Calculated properties

[r2SCAN] InPt2Sc (space group P4/mmm, #123): unit-cell volume = 70.59 Å³, number of atoms in the cell = 4
[r2SCAN+U] FeCo2Sr3O8 (space group Pmc2_1, #26): unit-cell volume (Z = 2) = 357.0 Å³, volume per atom = 12.75 Å³
[r2SCAN] Sn5Ge2Si3 (space group R3m, #160): unit-cell volume (hexagonal axes) = 838.2 Å³, number of formula units Z = 3, volume per atom = 27.94 Å³
[r2SCAN] LiNaS (space group P6_3/mmc, #194): unit-cell volume = 105.7 Å³, number of formula units Z = 2